DFT results

Q: What does r2SCAN give for orthorhombic SrEr2S4 in Pnma (T = 600 K)?
A: The median phonon group velocity (heat-carrying modes, κ_max direction) is 1.6 km/s and the median τ_ph (heat carriers, highest-κ direction) is 4.4 ps.

Task: estimate the r2SCAN+rVV10 result for GdUH2I4 in P-6m2 (at 600 K).
Answer: median group velocity of heat-carrying phonons along the direction of lowest thermal conductivity 1.3 km/s and median lifetime of phonons carrying heat along the worst-conducting direction 41 ps

Task: estimate the r2SCAN result for monoclinic cupric metaphosphate (CuP2O6) in C2/c (T = 300 K).
Answer: median group velocity of heat-carrying phonons along the direction of lowest thermal conductivity 1.1 km/s

Q: What does r2SCAN give for tetragonal SrMn2AsP in I4mm (T = 600 K)?
A: The median phonon group velocity (heat-carrying modes, κ_max direction) is 1.6 km/s and the median τ_ph (heat carriers, highest-κ direction) is 2.6 ps.

Task: estimate the r2SCAN+rVV10 result for orthorhombic GeSeS in Pmm2 (T = 600 K).
Answer: median group velocity of heat-carrying phonons along the direction of lowest thermal conductivity 1.2 km/s and median lifetime of phonons carrying heat along the worst-conducting direction 16 ps

Q: What does r2SCAN+U give for trigonal SrMnIrO6 in P312 (T = 600 K)?
A: The median phonon group velocity (heat-carrying modes, κ_max direction) is 2.1 km/s and the median τ_ph (heat carriers, highest-κ direction) is 5.1 ps.

Task: estimate the r2SCAN result for orthorhombic gallium antimonate (GaSbO4) in Cmmm (T = 600 K).
Answer: median group velocity of heat-carrying phonons along the direction of lowest thermal conductivity 2.7 km/s and median lifetime of phonons carrying heat along the worst-conducting direction 5.1 ps

Q: What does r2SCAN give for BaSnTeO6 in P-31c (at 600 K)?
A: The median phonon group velocity (heat-carrying modes, κ_max direction) is 2.0 km/s and the median τ_ph (heat carriers, highest-κ direction) is 5.4 ps.